crystal; symmetry; theory; EFG tensor eigenvalue V_zz for Ga [×10²¹ V/m²]; asymmetry parameter of the electric field gradient at Ga; size of the Ga NMR quadrupolar coupling C_Q [MHz]; highest-frequency Ga NQR line [MHz]
Y3Ga2Sn3; Cmcm; r²SCAN; 4.66; 0.88; 19.3; 10.8